DFT-r2SCAN gives Ti2CuH2 (space group I4/mmm) a plasma frequency of 2.99 eV, a rms Fermi velocity of 2.64 ×10⁵ m/s, a resistivity times mean free path of 16.0 ×10⁻¹⁶ Ω m², a lowest plasma frequency of 2.21 eV, a highest plasma frequency of 3.31 eV and a resistivity times mean free path along best axis of 13.1 ×10⁻¹⁶ Ω m².
DFT-HSE06 predicts that the random-alloy phase of Bi2O2Te0.375Se0.625 (space group #139) has a gaps to the conduction edge at other points (zone-boundary point k = (0.5, 0.5, 0)) of 1.14 eV.
DFT-r2SCAN gives Ti4RhAg (space group P4/mmm) a shear modulus of 65.7 GPa, a Young's modulus of 171 GPa, a Poisson ratio of 0.30, a density of 6.86 g/cm³, a hydrostatic bulk modulus of 141 GPa and a universal anisotropy index of 0.73.
DFT-r2SCAN gives Cs2MgSnS4 (space group #121) a bulk modulus of 24 GPa.
DFT-r2SCAN predicts that ordered AgGa0.5Al0.5S2 (space group #82) has a highest phonon frequency of 464 cm-1, a highest longitudinal phonon frequency at gamma of 464 cm-1, a mean phonon frequency of 212 cm-1, a Debye temperature of the mean phonon frequency of 407 K, a widest phonon gap of 43 cm-1 and a zero point energy of 39.5 meV/atom.
DFT-r2SCAN predicts that La5Co2Sb (space group I4/mcm) has a volume of 28.6 Å³ per atom.
DFT-r2SCAN gives La3RuSn (space group #221) a Poisson's ratio (Hill average) of 0.286, a longitudinal speed of sound in a polycrystal of 3.781 km/s, a transverse speed of sound in a polycrystal of 2.069 km/s and an elastic Debye temperature of 216.2 K.
DD-RSH-CAM gives Ir at the Mo position (IrMo) in 2H-MoS2 (remark: further charges may be stable) a zero phonon line (hole capture at charge -1) of 0.83 eV, a relaxation energy (hole capture at charge -1) of 0.20 eV, a mean phonon energy (hole capture at charge -1) of 19 meV, a classical barrier to nonradiative capture (hole capture at charge -1) of 0.50 eV, an emission peak if radiative (hole capture at charge -1) of 0.63 eV and an emission width at 300 K (hole capture at charge -1) of 0.24 eV.